First-principles data

Q: What does HSE06 + SOC give for positive charge carriers (holes) in hexagonal K3As (space group P6_3/mmc) (remark: The holes are so heavy that they may hop rather than move in bands, which the calculation assumes)?
A: The thermoelectric power (TEP) at 300 K with doping of 1e+18 per cubic centimetre is 829 μV K⁻¹, the thermoelectric power (TEP) at 300 K with doping of 1e+19 per cubic centimetre is 630 μV K⁻¹, the thermoelectric power (TEP) at 300 K with doping of 1e+20 per cubic centimetre is 432 μV K⁻¹ and the thermoelectric power (TEP) at 300 K with doping of 1e+21 per cubic centimetre is 235 μV K⁻¹.

Task: estimate the HSE06 + SOC result for positive charge carriers (holes) in monoclinic InSe.
Answer: thermoelectric power (TEP) at 300 K with doping of 1e+18 per cubic centimetre 435 μV K⁻¹, thermoelectric power (TEP) at 300 K with doping of 1e+19 per cubic centimetre 243 μV K⁻¹, thermoelectric power (TEP) at 300 K with doping of 1e+20 per cubic centimetre 91 μV K⁻¹ and thermoelectric power (TEP) at 300 K with doping of 1e+21 per cubic centimetre 38 μV K⁻¹

Task: estimate the HSE06 + SOC result for holes in diamond cubic Si (space group Fd-3m).
Answer: thermoelectric power (TEP) at 300 K with doping of 1e+18 per cubic centimetre 504 μV K⁻¹, thermoelectric power (TEP) at 300 K with doping of 1e+19 per cubic centimetre 310 μV K⁻¹, thermoelectric power (TEP) at 300 K with doping of 1e+20 per cubic centimetre 140 μV K⁻¹ and thermoelectric power (TEP) at 300 K with doping of 1e+21 per cubic centimetre 35 μV K⁻¹

Q: What does HSE06 + SOC give for electrons in Sn(SCN)F (space group Pnma)?
A: The thermoelectric power (TEP) at 300 K with doping of 1e+18 per cubic centimetre is -637 μV K⁻¹, the thermoelectric power (TEP) at 300 K with doping of 1e+19 per cubic centimetre is -438 μV K⁻¹, the thermoelectric power (TEP) at 300 K with doping of 1e+20 per cubic centimetre is -240 μV K⁻¹ and the thermoelectric power (TEP) at 300 K with doping of 1e+21 per cubic centimetre is -54 μV K⁻¹.

Q: What does r2SCAN + SOC give for electron carriers in tetragonal Ag3SbO4 (space group P4_122) (remark: The undoped crystal's own electrons and holes change the coefficient by 10 μV/K or more up to 10¹⁸ per cm³ at 300 K, up to 10¹⁹ at 600 K and up to 10¹⁹ at 900 K, and the second set's often at heavier doping and lower temperature too. Those values hang on the gap, and on giving electrons and holes the same relaxation time. r2SCAN usually makes a gap too narrow. HSE06 gives these bands a gap of 1.04 eV)?
A: The thermoelectric power (TEP) at 300 K with doping of 1e+18 per cubic centimetre is -348 μV K⁻¹, the thermoelectric power (TEP) at 300 K with doping of 1e+19 per cubic centimetre is -188 μV K⁻¹ and the thermoelectric power (TEP) at 300 K with doping of 1e+20 per cubic centimetre is -56 μV K⁻¹.

Q: What does r2SCAN + SOC give for electrons in zinc-blende InAs (space group F-43m) (remark: The undoped crystal's own electrons and holes change the coefficient by 10 μV/K or more up to 10¹⁸ per cm³ at 600 K and up to 10¹⁸ at 900 K, and the second set's often at heavier doping and lower temperature too. Those values hang on the gap, and on giving electrons and holes the same relaxation time. r2SCAN usually makes a gap too narrow. HSE06 gives these bands a gap of 0.32 eV)?
A: The thermoelectric power (TEP) at 300 K with doping of 1e+18 per cubic centimetre is -59 μV K⁻¹ and the thermoelectric power (TEP) at 300 K with doping of 1e+19 per cubic centimetre is -33 μV K⁻¹.

Task: estimate the HSE06 + SOC result for electron carriers in orthorhombic CsB3O5 (space group P2_12_12_1).
Answer: thermoelectric power (TEP) at 300 K with doping of 1e+18 per cubic centimetre -414 μV K⁻¹, thermoelectric power (TEP) at 300 K with doping of 1e+19 per cubic centimetre -223 μV K⁻¹ and thermoelectric power (TEP) at 300 K with doping of 1e+20 per cubic centimetre -74 μV K⁻¹

Task: estimate the r2SCAN + SOC result for positive charge carriers (holes) in rhombohedral LiPF6 (space group R-3) (remark: The holes are so heavy that they may hop rather than move in bands, which the calculation assumes).
Answer: thermoelectric power (TEP) at 300 K with doping of 1e+18 per cubic centimetre 913 μV K⁻¹, thermoelectric power (TEP) at 300 K with doping of 1e+19 per cubic centimetre 714 μV K⁻¹, thermoelectric power (TEP) at 300 K with doping of 1e+20 per cubic centimetre 516 μV K⁻¹ and thermoelectric power (TEP) at 300 K with doping of 1e+21 per cubic centimetre 316 μV K⁻¹